Crystal, Space group, Case, Method, "Ordering energy by a learned potential, in cells that it relaxed and DFT didn't [meV per atom]"
AuBa2As, #225, pair: As Au, "a learned potential, in random cells that it relaxed and DFT didn't", 78